Calculations on AcBiO4 [I41/a] with DFT (r2SCAN) yield an E_hull of 28 meV atom⁻¹, an E_coh per atom of 5.00 eV/atom, a D_calc of 8.57 g/cm^3 and a formation energy E_f calculated with spin–orbit coupling (SOC) of -2.068 eV/atom.

Calculations on triclinic MnHCl₃ [P1̄, no. 2] with r²SCAN+U+rVV10 yield an E_hull of 26 meV atom⁻¹ and a D_calc of 2.60 g/cm^3.

With DFT (r2SCAN), we obtain for RbNa2GeF8 [P2/m] an E_hull of 32 meV atom⁻¹, an E_coh per atom of 3.84 eV/atom and a D_calc of 3.26 g/cm^3.

Experiment gives BaAl2O4 (P63) a density of 3.99 g/cm³. With DFT (r2SCAN), we obtain for orthorhombic BaAl₂O₄ [P2₁2₁2₁, no. 19] an E_hull of 0.0 meV atom⁻¹, an E_coh per atom of 6.27 eV/atom and a D_calc of 4.07 g/cm^3.